Simulation summary

crystal & symmetry & theory & result \\
\hline
BiSbSe3 & C2/m, No. 12 & DFT (LDA) & volume of the unit cell 521.9 Å³; number of formula units Z 4 \\
Ca2GeO4 & Imma, No. 74 & r2SCAN+rVV10 & cell volume V (56 atoms) 736.4 Å³ \\
cubic Laves phase ScIr2 & - & DFT-PBE & cell volume V 406.2 Å³; number of atoms in the cell 24 \\
WN (tungsten nitride) & P63mc, No. 186 & PET-OMAD-S (machine-learned potential) & volume of the unit cell (Z = 2) 45.97 Å³ \\